compound & symmetry & method & result \\
\hline
Ru$_3$Rh & #221 & PBE & cell volume V 55.63 Å³; number of atoms in the cell 4; volume per atom 13.91 Å³ \\
AgAlIn$_2$ & #38 & PBEsol & cell volume V 171.1 Å³; number of formula units Z 2; volume per atom 21.38 Å³ \\
Cd$_2$Cu$_2$PAs & #187 & r2SCAN & cell volume V 106.9 Å³; number of atoms in the cell 6 \\
Sr2TiRuO6 & Fm-3m & r2SCAN & cell volume V 480.2 Å³; number of atoms in the cell 40 \\
Mg2Cd4TeSSe4 & C2/m & AM05 & cell volume V 534.8 Å³; number of formula units Z 2 \\
NaLaHf$_2$O$_6$ & #146 & SevenNet-0+D3(BJ) (machine-learned potential) & cell volume V (hexagonal axes) 397.3 Å³; number of formula units Z 3 \\
MgZnSiO$_4$ & #74 & MACE-MPA-0 (machine-learned potential) & cell volume V 278.5 Å³; number of atoms in the cell 28; volume per atom 9.948 Å³ \\
TmCrGe & #187 & r2SCAN & cell volume V (3 atoms) 60.27 Å³ \\
LiCa$_2$NSe & #123 & r2SCAN & cell volume V (Z = 1) 92.63 Å³ \\
Co$_2$NiCuAl$_4$ & #99 & PBEsol & cell volume V 93.83 Å³; number of atoms in the cell 8 \\
CrSi & #198 & LDA & cell volume V (Z = 4) 92.73 Å³ \\
Rb4Hf3S14 & C2/c & r²SCAN+rVV10 & cell volume V 2191 Å³; number of formula units Z 4 \\
InWO3 & Fd-3m & r2SCAN & cell volume V 1146 Å³; number of atoms in the cell 80 \\
BaPbZr$_2$O$_6$ & #123 & PBEsol & cell volume V 144.7 Å³; number of formula units Z 1 \\
PbMo$_3$O$_6$(PO$_4$)$_2$ & #11 & r²SCAN+U & cell volume V (Z = 2) 533.6 Å³ \\
LiRhTe2 & P-3m1 & PBEsol & cell volume V 82.92 Å³; number of formula units Z 1 \\